Computed values

compound  space group  theory  V<sub>zz</sub>(S) [×10²¹ V/m²]  S-site field-gradient asymmetry parameter  magnitude of the S quadrupole coupling constant [MHz]  highest S NQR frequency [MHz]
Tm2S3  R-3c  r²SCAN  -2.28  0.19  3.82  1.92